Simulation summary

- YAlSi (space group I4_1md): DFT-PBEsol unit cell volume 237.7 Å³, number of formula units Z 4, volume per atom 19.81 Å³
- Ba2Pd6GaAs (space group R-3m): DFT-HSE06 unit cell volume (hexagonal axes, 30 atoms) 662.7 Å³
- Ti2FeCo2Sb3 (space group P3m1): DFT-r2SCAN unit cell volume 142.8 Å³, number of formula units Z 1
- RhPdZnAl (space group P4mm): r²SCAN+D3(BJ)-ATM unit cell volume 53.94 Å³, number of formula units Z 1, volume per atom 13.48 Å³
- Rb4ZnAs2 (space group R-3m): DFT (LDA) unit cell volume (hexagonal axes, 21 atoms) 784.7 Å³
- δ-yttrium dihydride: revTPSS unit cell volume 139.8 Å³, number of formula units Z 4, volume per atom 11.65 Å³
- RbCuScF6 (space group P312): DFT-PBEsol unit cell volume 153.5 Å³, number of atoms in the cell 9
- ordered Si0.5Sn0.5 (space group R3m): MACE-MPA-0 (machine-learned potential) unit cell volume (hexagonal axes) 823.5 Å³, number of atoms in the cell 30, volume per atom 27.45 Å³
- Mg2V3O8 (space group P6_3mc): HISS (remark: doubtful: the cells may differ in a second way, such as a distortion that only some of them made, so their differences needn't come from the stated change) unit cell volume (Z = 2) 270.3 Å³
- TiSi2N4 (space group Cc): GFN1-xTB (tight binding) unit cell volume 291.1 Å³, number of formula units Z 4
- pyrite-type cadmium peroxide: DFT-r2SCAN unit cell volume (Z = 4) 150.0 Å³
- Sn3TeSe6 (space group P2_1/m): r²SCAN+rVV10 unit cell volume (Z = 2) 559.0 Å³